Computed values

cubic PbZrO3 in Pm-3m by GGA-PBEsol => conventional cell volume 70.76 Å³, number of formula units Z 1, volume per atom 14.15 Å³
Ba3MgRuIrO9 in P-3m1 by r²SCAN => unit-cell volume (30 atoms) 410.1 Å³, volume per atom 13.67 Å³
Ag2HfF6 in C2/c by r²SCAN => volume of the conventional unit cell (Z = 4) 468.4 Å³, volume per atom 13.01 Å³
roquesite (copper indium sulfide) by HSE => unit cell volume 345.0 Å³, number of atoms in the cell 16, volume per atom 21.56 Å³
InGa3AsBi3 in Amm2 by HSE => unit cell volume 496.4 Å³, number of formula units Z 2
TiGe in Fm-3m by GGA-PBEsol => cell volume V 135.1 Å³, number of atoms in the cell 8
In2GaSb2As in Cm by revPBE+D3(BJ) => cell volume 364.5 Å³, number of formula units Z 2
SrCdAsI in Pmm2 by GGA-PBEsol => unit cell volume (Z = 1) 162.4 Å³